Computed values

r2SCAN+U gives alpha-quartz BeF2 in P3121 a magnetic moment of 0.00 μB per formula unit. HSE06+D3 gives ZnIn2SnP4 in I-42m a net moment per formula unit of 0.00 μB. r2SCAN+U predicts that triclinic Fe2LiF6 in P1 has a total spin moment of 1.00 μB per formula unit. DFT-r2SCAN gives monoclinic In5Rh2Sc4 in P2/m a magnetic moment of 0.00 μB/formula unit. DFT-PBE gives ScTi2Cu2Si3 in Cmcm a total magnetic moment of 0.00 μB per formula unit. HISS gives tetragonal AlMnLa2O6 in P4/mmm (remark: other calculations of this phase find no net moment) a total spin moment of 4.0 μB per formula unit. LAK predicts that trigonal PtIrBaO6 in P312 (remark: other calculations of this phase find no net moment) has a total magnetic moment per formula unit of 2.99 μB. DFT-PBE gives rhombohedral Co3Fe14Zr2 in R-3m a magnetic moment of 35.63 μB/formula unit. DFT-r2SCAN gives monoclinic Al9Co2 in P2_1/c a magnetic moment of 0.00 μB per formula unit. DFT-r2SCAN predicts that tetragonal SnTiOF4 in P4 has a magnetic moment of 0.00 μB per formula unit. HSE06+D3 predicts that tetragonal BeHgS2 in I-42d has a total spin moment per formula unit of 0.00 μB. r2SCAN+rVV10 gives cubic CaGeO3 perovskite in Pm-3m a magnetic moment per formula unit of 0.00 μB. DFT-HSE06 predicts that orthorhombic SnMn3N in Cmcm (remark: doubtful: it relaxed to a cell whose proportions differ from the given one's by over 8%; other calculations of this phase find no net moment) has a magnetic moment per formula unit of 12.79 μB. DFT-r2SCAN gives orthorhombic Ga8Yb3 in Immm a net magnetisation of 0.00 μB per formula unit. HSEsol predicts that cubic Ti4CdCu3O12 in Im-3 (remark: in its own antiferromagnetic order) has a total magnetic moment per formula unit of 0.00 μB. r2SCAN+U gives CdAu2O4 in I41/a a magnetic moment of 0.00 μB/formula unit. DFT-r2SCAN predicts that tetragonal Ir2NiHf in P4/mmm has a magnetic moment per formula unit of 0.00 μB. r2SCAN+U gives monoclinic GaCuPb2O4 in P2_1/c a total magnetic moment of 0.00 μB per formula unit. DFT-r2SCAN gives rhombohedral Al4Be2BC3 in R-3m a total magnetic moment of 0.00 μB per formula unit. PBEsol+SOC predicts that HfFe5 in F-43m has a magnetic moment per formula unit of 10.70 μB. DFT-r2SCAN gives tetragonal Ru3Y5 in P4/ncc a magnetic moment per formula unit of 0.00 μB. r2SCAN+rVV10 predicts that LiTiON in Pmmn has a net magnetic moment of 0.00 μB/formula unit. DFT-r2SCAN gives PdB in C2/m a magnetic moment per formula unit of 0.00 μB. rVV10 predicts that VPtSe3Te in Pm (remark: another spin order may be lower) has a net magnetisation of 0.99 μB per formula unit.